Simulation summary

Crystal	Space group	Functional	AFQMC cohesive energy density [eV/Å³]
Mg2AsN3	Cmc2_1	derived from r2SCAN and from AFQMC on cohesion (with the RPA's size correction)	0.346